Calculated properties

Task: estimate the DFT (r2SCAN) result for cubic NaWO₃ (space group Pm3̄m).
Answer: conventional cell volume 58.25 Å³ and number of atoms in the cell 5

Task: estimate the r2SCAN+rVV10 result for monoclinic RhIn₃₁Sb₃₂ (space group Cm).
Answer: conventional cell volume (128 atoms) 4399 Å³

Task: estimate the r2SCAN+U result for Ni2CoO2(BO3) (space group Pbam).
Answer: conventional cell volume 321.8 Å³, number of formula units Z 4 and volume per atom 8.940 Å³

Task: estimate the DFT (r2SCAN) result for hexagonal YV₆Sn₂Ge₄ (space group P6/mmm).
Answer: conventional cell volume 212.0 Å³ and number of atoms in the cell 13